Simulation summary

Within r2SCAN's bands fitted to HSE06's (with spin-orbit coupling), orthorhombic Mg₃TeSe₂ in Cmc2₁ (temperature: 600, bands: hse06, carriers: holes, doping: 19) is found to have a band gap of the bands used, in HSE06 with spin-orbit coupling of 3.25 eV.
Within r2SCAN's bands fitted to HSE06's (with spin-orbit coupling), rhombohedral LuAgMgTe₃ in R3m is found to have a band gap of the bands used, in HSE06 with spin-orbit coupling of 1.34 eV.
triclinic Ge₂Te₃ in P1 was studied in r2SCAN's bands fitted to HSE06's (with spin-orbit coupling), where its band gap of the bands used, in HSE06 with spin-orbit coupling equals 1.52 eV.
monoclinic Cu₂Ga₂Se₃S in C2 was studied in r2SCAN's bands fitted to HSE06's (with spin-orbit coupling), where its band gap of the bands used, in HSE06 with spin-orbit coupling equals 1.51 eV.
Within r2SCAN's bands fitted to HSE06's (with spin-orbit coupling), LiCd2InTe4 in I-42m is found to have a band gap of the bands used, in HSE06 with spin-orbit coupling of 1.71 eV.